{"compound": "monoclinic Cs₃LaPu₂Te₆", "space_group": "#12", "method": "r²SCAN+rVV10", "Cs 5p orbital occupancy per atom": 6.0, "centroid of the occupied Cs 5p PDOS (E_VBM = 0) [eV]": -8.71, "La 5d orbital occupancy per atom": 1.8, "La 4f orbital occupancy per atom": 0.2, "centroid of the occupied La 4f PDOS (E_VBM = 0) [eV]": -1.07, "Pu 6d orbital occupancy per atom": 2.0}
{"compound": "orthorhombic WCoNi₂", "space_group": "#63", "method": "r²SCAN", "W 5d orbital occupancy per atom": 5.1, "normalized first moment of the occupied W 5d projected density of states about EF [eV]": -3.75, "Co 3d orbital occupancy per atom": 7.8, "normalized first moment of the occupied Co 3d projected density of states about EF [eV]": -2.58, "Ni 3d orbital occupancy per atom": 8.8, "normalized first moment of the occupied Ni 3d projected density of states about EF [eV]": -2.60}